Calculated properties

PBE gives GaAl$_4$Sb$_5$ (R3m, No. 160) a cell volume V (hexagonal axes) of 906.4 Å³, a number of formula units Z of 3 and a volume per atom of 30.21 Å³.

PBEsol gives Cs$_3$AgH$_4$ (Imm2, No. 44) a cell volume V (Z = 2) of 386.3 Å³.

r2SCAN+rVV10 predicts that LiBr$_3$·2H$_2$O (P2/m, No. 10) has a cell volume V (Z = 1) of 170.1 Å³.

SevenNet-0 (machine-learned potential) gives PdCu$_5$Sn$_2$ (Pm, No. 6) a cell volume V (8 atoms) of 118.5 Å³.

PBE+D3(BJ) predicts that gamma-InSe (R3m, No. 160) has a cell volume V (hexagonal axes) of 350.3 Å³ and a number of formula units Z of 6.

rev-vdW-DF2 predicts that 1T-Nb$_2$CS$_2$ (P$\bar{3}$m1, No. 164) has a cell volume V of 79.65 Å³ and a number of atoms in the cell of 5.

r2SCAN predicts that BaFeN (Cmcm, No. 63) has a cell volume V (12 atoms) of 273.5 Å³ and a volume per atom of 22.79 Å³.

r2SCAN predicts that La$_2$WMoC$_3$ (Cm, No. 8) has a cell volume V of 231.4 Å³ and a number of atoms in the cell of 14.

rVV10 predicts that CCl$_3$F$_3$Sn (C2/m, No. 12) has a cell volume V of 732.2 Å³ and a number of atoms in the cell of 32.

PET-OMat-S (machine-learned potential) gives CaCu5-type YCo$_5$ a cell volume V of 82.23 Å³, a number of formula units Z of 1 and a volume per atom of 13.70 Å³.

PET-OMat-S+D3(BJ) (machine-learned potential) predicts that Ga$_3$AlP$_3$As (Cm, No. 8) has a cell volume V of 333.1 Å³, a number of atoms in the cell of 16 and a volume per atom of 20.82 Å³.

vdW-DF3-opt1 gives InGa2AlAs4 (P-42m) a cell volume V of 194.1 Å³ and a number of formula units Z of 1.

r2SCAN-L gives ZrAgZn (P-6m2) a cell volume V (3 atoms) of 53.83 Å³.

B3LYP gives Sc5InN6 (P2/m) a cell volume V of 141.5 Å³ and a number of atoms in the cell of 12.

LDA gives Al3P2N (P3m1) a cell volume V (Z = 1) of 98.83 Å³ and a volume per atom of 16.47 Å³.

PBE gives Ta$_2$Co$_3$P (P6$_3$/mmc, No. 194) a cell volume V (Z = 2) of 150.4 Å³.